- cubic MoFe₂Al(1 1 0) slab in Fm3̄m, 8.2 Å thick layer: PBEsol+DMFT (remark: not the ground state) γel 13.668 mJ/(mol K²)
- Sr5Ge2P6 in Pbam: r2SCAN+rVV10 E_above_hull 67 meV atom⁻¹, E_coh 4.00 eV atom⁻¹, electronic DOS g(EF) 0.02 per eV per atom, bare electronic specific heat coefficient γ 0.7 mJ/(mol K²), density 3.89 g cm⁻³
- orthorhombic BaAu in Pnma: r²SCAN constant-volume heat capacity at 50 K 38.0 J/(mol K), constant-volume heat capacity at 100 K 46.4 J/(mol K), constant-volume heat capacity at 200 K 49.0 J/(mol K), constant-volume heat capacity at 298 K 49.4 J/(mol K), constant-volume heat capacity at 600 K 49.8 J/(mol K), constant-volume heat capacity at 1000 K 49.8 J/(mol K)
- MoVW2Se8 in P2: PBEsol+DMFT γel 13.09 mJ/(mol K²)
- an amorphous solid of 66.7% C, 33.3% H by atoms, at 1.8 g/cm³: r2SCAN+rVV10 (remark: a learned potential made the glass) vibrational entropy at 300 K 0.678 k_B per atom, ZPE 213 meV atom⁻¹
- Sr2AuAs in Fm-3m: GGA-PBEsol frequency of the lowest Γ-point optical mode (negative values denote imaginary frequencies) 63.00 1/cm, average linear thermal expansion coefficient at room temperature 17.49 ppm/K, Grüneisen constant γ at room temperature 1.655, constant-pressure heat capacity at room temperature 100.44 J/(mol K), third-law entropy at 298.15 K 190.44 J/(mol K)
- monoclinic Hf₈Rh₂O in C2/m: r²SCAN E_above_hull 51 meV atom⁻¹, E_coh 6.72 eV atom⁻¹, electronic DOS g(EF) 0.82 per eV per atom, bare electronic specific heat coefficient γ 21.3 mJ/(mol K²), density 13.26 g cm⁻³, formation energy with SOC -0.844 eV atom⁻¹
- rhombohedral Sc₂GeTe₄ in R3̄m: a learned potential, harmonic, at constant volume, without any electrons' part, on a structure that the potential relaxed and DFT didn't lattice specific heat Cv at 298 K (harmonic phonons, ML potential) 168.7 J/(mol K)
- monoclinic TlFeSe₂ in C2/m: PBEsol+DMFT (remark: not the ground state) γel 11.480 mJ/(mol K²)
- tetragonal CoPt₂Pd₂ in I4/mmm, under 15 GPa pressure: PBEsol+DMFT γel 39.935 mJ/(mol K²)
- MnRuIr2 in P4/mmm: r²SCAN E_above_hull 93 meV atom⁻¹, E_coh 6.11 eV atom⁻¹, electronic DOS g(EF) 0.81 per eV per atom, bare electronic specific heat coefficient γ 7.60 mJ/(mol K²), density 16.31 g cm⁻³, formation energy with SOC -0.176 eV atom⁻¹
- tetragonal V₂WRu in P4/mmm: r²SCAN E_above_hull 22 meV atom⁻¹, E_coh 6.16 eV atom⁻¹, electronic DOS g(EF) 0.47 per eV per atom, bare electronic specific heat coefficient γ 4.44 mJ/(mol K²), density 11.56 g cm⁻³, formation energy with SOC -0.253 eV atom⁻¹